CuFe$_2$Ge$_2$ (Pmma, no. 51)
functional: r2SCAN
vibrational Helmholtz energy A$_{vib}$ at 50 K: 34 meV per atom
vibrational Helmholtz energy A$_{vib}$ at 100 K: 30 meV per atom
vibrational Helmholtz energy A$_{vib}$ at 200 K: 14 meV per atom
vibrational Helmholtz energy A$_{vib}$ at 298 K: -14 meV per atom
vibrational Helmholtz energy A$_{vib}$ at 600 K: -141 meV per atom
vibrational Helmholtz energy A$_{vib}$ at 1000 K: -368 meV per atom

TiFeTe (F-43m, no. 216)
functional: r2SCAN
vibrational Helmholtz energy A$_{vib}$ at 50 K: 40 meV per atom
vibrational Helmholtz energy A$_{vib}$ at 100 K: 38 meV per atom
vibrational Helmholtz energy A$_{vib}$ at 200 K: 25 meV per atom
vibrational Helmholtz energy A$_{vib}$ at 298 K: 2 meV per atom
vibrational Helmholtz energy A$_{vib}$ at 600 K: -110 meV per atom
vibrational Helmholtz energy A$_{vib}$ at 1000 K: -318 meV per atom

Ba$_6$TeSe$_5$ (C2/m, no. 12)
functional: r2SCAN+rVV10
vibrational Helmholtz energy A$_{vib}$ at 50 K: 16 meV per atom
vibrational Helmholtz energy A$_{vib}$ at 100 K: 9 meV per atom
vibrational Helmholtz energy A$_{vib}$ at 200 K: -22 meV per atom
vibrational Helmholtz energy A$_{vib}$ at 298 K: -64 meV per atom
vibrational Helmholtz energy A$_{vib}$ at 600 K: -238 meV per atom
vibrational Helmholtz energy A$_{vib}$ at 1000 K: -530 meV per atom

MgNH (P6/m, no. 175)
functional: r2SCAN
vibrational Helmholtz energy A$_{vib}$ at 50 K: 141 meV per atom
vibrational Helmholtz energy A$_{vib}$ at 100 K: 141 meV per atom
vibrational Helmholtz energy A$_{vib}$ at 200 K: 135 meV per atom
vibrational Helmholtz energy A$_{vib}$ at 298 K: 125 meV per atom
vibrational Helmholtz energy A$_{vib}$ at 600 K: 63 meV per atom
vibrational Helmholtz energy A$_{vib}$ at 1000 K: -68 meV per atom

Bi$_2$Se$_3$ (P-3m1, no. 164)
functional: r2SCAN+rVV10
vibrational Helmholtz energy A$_{vib}$ at 50 K: 18 meV per atom
vibrational Helmholtz energy A$_{vib}$ at 100 K: 10 meV per atom
vibrational Helmholtz energy A$_{vib}$ at 200 K: -20 meV per atom
vibrational Helmholtz energy A$_{vib}$ at 298 K: -61 meV per atom
vibrational Helmholtz energy A$_{vib}$ at 600 K: -234 meV per atom
vibrational Helmholtz energy A$_{vib}$ at 1000 K: -522 meV per atom

stannite ZnCu$_2$SiTe$_4$ (I-42m, no. 121)
functional: r2SCAN+rVV10
vibrational Helmholtz energy A$_{vib}$ at 50 K: 27 meV per atom
vibrational Helmholtz energy A$_{vib}$ at 100 K: 21 meV per atom
vibrational Helmholtz energy A$_{vib}$ at 200 K: -2 meV per atom
vibrational Helmholtz energy A$_{vib}$ at 298 K: -37 meV per atom
vibrational Helmholtz energy A$_{vib}$ at 600 K: -186 meV per atom
vibrational Helmholtz energy A$_{vib}$ at 1000 K: -444 meV per atom

Ir$_7$Mg$_4$As$_6$ (Im-3m, no. 229)
functional: r2SCAN
vibrational Helmholtz energy A$_{vib}$ at 50 K: 30 meV per atom
vibrational Helmholtz energy A$_{vib}$ at 100 K: 26 meV per atom
vibrational Helmholtz energy A$_{vib}$ at 200 K: 7 meV per atom
vibrational Helmholtz energy A$_{vib}$ at 298 K: -23 meV per atom
vibrational Helmholtz energy A$_{vib}$ at 600 K: -159 meV per atom
vibrational Helmholtz energy A$_{vib}$ at 1000 K: -398 meV per atom

LiK$_3$Si$_4$ (Pnma, no. 62)
functional: r2SCAN
vibrational Helmholtz energy A$_{vib}$ at 50 K: 35 meV per atom
vibrational Helmholtz energy A$_{vib}$ at 100 K: 31 meV per atom
vibrational Helmholtz energy A$_{vib}$ at 200 K: 10 meV per atom
vibrational Helmholtz energy A$_{vib}$ at 298 K: -20 meV per atom
vibrational Helmholtz energy A$_{vib}$ at 600 K: -155 meV per atom
vibrational Helmholtz energy A$_{vib}$ at 1000 K: -392 meV per atom

Ag2GeS3 (Imm2)
functional: r2SCAN
vibrational Helmholtz energy A$_{vib}$ at 50 K: 31 meV per atom
vibrational Helmholtz energy A$_{vib}$ at 100 K: 24 meV per atom
vibrational Helmholtz energy A$_{vib}$ at 298 K: -36 meV per atom
vibrational Helmholtz energy A$_{vib}$ at 600 K: -186 meV per atom
vibrational Helmholtz energy A$_{vib}$ at 1000 K: -443 meV per atom